monoclinic ordered Sc0.25Ga0.25Al0.25In0.25N (Pm, no. 6) by LDA (remark: doubtful: it includes the strain energy of another functional's geometry) → enthalpy of mixing ΔH_mix from the Pm end members ScGaAl2N4 and ScGaIn2N4 40.90 meV atom⁻¹